Simulation summary

| Formula | Symmetry | Case | Method | Ziman resistivity ρe-ph at T = 77 K [μΩ·cm] |
|---|---|---|---|---|
| TaMo3 | P4/nmm | spin-orbit: if heavy | the Boltzmann equation for a metal (r2SCAN, scaled by Ziman's formula, with PBEsol's spin-orbit correction) | 0.60 |